DFT results

Crystal; Space group; experiment; Theory; Remark; Formation energy per atom [eV/atom]
Al2Ta3; P4/mbm; -; PBEsol; -; -0.20
VTi5C3; P31m; -; LDA; doubtful: it includes the strain energy of another functional's geometry; -0.62
MoV11; Immm; -; r2SCAN; -; -0.03
VSe2; Fmm2; -; r2SCAN+rVV10; -; -0.85
Al4Pt2Ru; R-3m; -; HSE06; -; -1.12
LaLuNi4Ga2; P-6m2; -; PBEsol; -; -0.53
V2GeC; P6_3/mmc; -; vdW-DF3-opt2; -; -0.54
Zn4LaCa2; Immm; -; r2SCAN; -; -0.30
InAlBi2; I-42d; -; PET-MAD-S 1.6 (machine-learned potential); -; -0.04
copper hydride; F-43m; CuH (P63mc): formation enthalpy = 5.1 kcal/mol (298 K); HSE06+D3; -; 0.08
V4SiSe8; F-43m; -; PET-OMat-S (machine-learned potential); -; -0.67
A15 Mo3Os; Pm-3n; -; r2SCAN; -; 0.01